Simulation summary

According to r2SCAN, tetragonal PbSnPd4Sc4 (space group P4/mbm) has a volume of the conventional unit cell (Z = 2) of 385.8 Å³.
According to PET-OMat-S (machine-learned potential), cubic GaCoGe (space group F-43m) has a unit-cell volume of 181.0 Å³ and a number of atoms in the cell of 12.
According to PET-OMat-S+D3(BJ) (machine-learned potential), rhombohedral MoSTe (space group R3m) has a unit cell volume (hexagonal axes, Z = 3) of 180.9 Å³.
According to r2SCAN, orthorhombic In4La (space group Cmmm) has a unit cell volume of 539.2 Å³ and a number of atoms in the cell of 20.
At the r2SCAN level, monoclinic VLiPO5 (space group C2/m) shows a unit-cell volume (Z = 4) of 418.6 Å³.
At the AM05 level, rhombohedral NiTi3S6 (space group R-3) shows a conventional cell volume (hexagonal axes, Z = 3) of 486.7 Å³.
At the r2SCAN+rVV10 level, tetragonal C5N4Cl8 (space group P-4) shows a volume of the unit cell (17 atoms) of 374.0 Å³.
At the r2SCAN level, Ba4In2N (space group I41/amd) shows a unit-cell volume (Z = 4) of 969.9 Å³.
According to B3LYP, triclinic HgCdMg4S6 (space group P1) has a unit cell volume of 292.0 Å³, a number of atoms in the cell of 12 and a volume per atom of 24.33 Å³.
According to r2SCAN+rVV10, triclinic C18H12N2O2 (space group P-1) has a unit cell volume of 315.9 Å³ and a number of atoms in the cell of 34.
According to r2SCAN, triclinic NaZnAsO4·2H2O (space group P-1) has a cell volume V of 271.7 Å³ and a number of atoms in the cell of 26.
At the rVV10 level, triclinic InHS (space group P-1) shows a unit cell volume of 135.4 Å³ and a number of formula units Z of 2.
At the PBEsol+D3(BJ) level, cubic In3Li (space group Pm-3m) shows a cell volume V of 83.81 Å³ and a number of atoms in the cell of 4.
According to PBE, orthorhombic ordered Ga0.75Al0.25N (space group Pmc2_1) has a unit-cell volume (16 atoms) of 183.6 Å³.
At the PBEsol level, CaMg2Sb2 (space group P-3m1) shows a unit cell volume (5 atoms) of 139.3 Å³.
At the r2SCAN level, BaLaNS (space group Pca21) shows a unit-cell volume (16 atoms) of 452.2 Å³.